{"compound": "Zr2RuIn", "space_group": "P4/mmm", "method": "r2SCAN", "cell volume V (Z = 1) [Å³]": 79.69, "volume per atom [Å³]": 19.92}
{"compound": "C20H16N4O4", "space_group": "P-1", "method": "r2SCAN+rVV10", "cell volume V (Z = 1) [Å³]": 390.7, "volume per atom [Å³]": 8.880}
{"compound": "Pd2Si3", "space_group": "P-4c2", "method": "r2SCAN", "cell volume V (20 atoms) [Å³]": 307.4, "volume per atom [Å³]": 15.37}
{"compound": "L12 CrPt3", "method": "r2SCAN", "cell volume V (4 atoms) [Å³]": 59.14}